First-principles data

Calculations on MoCuAl2 [P4/mmm] with SevenNet-l3i5 (machine-learned potential) yield a unit cell volume (Z = 1) of 57.28 Å³.

With SevenNet-0 (machine-learned potential), we obtain for Sr2AgCuAs2 [P-6m2] a volume of the conventional unit cell of 145.8 Å³, a number of atoms in the cell of 6 and a volume per atom of 24.31 Å³.